Simulation summary

Task: estimate the SevenNet-0 (machine-learned potential) result for rhombohedral CsSnF3 in R3c.
Answer: conventional cell volume (hexagonal axes, Z = 6) 717.2 Å³ and volume per atom 23.91 Å³

Task: estimate the PET-OMAD-S (machine-learned potential) result for orthorhombic Rb2S3 in Cmc2_1.
Answer: cell volume V (Z = 4) 584.1 Å³ and volume per atom 29.21 Å³

Task: estimate the r²SCAN result for cubic K3SbS3 in P2_13.
Answer: conventional cell volume 855.1 Å³ and number of formula units Z 4

Task: estimate the r2SCAN0 result for BiNbO4 in Pnna.
Answer: volume of the unit cell (24 atoms) 329.3 Å³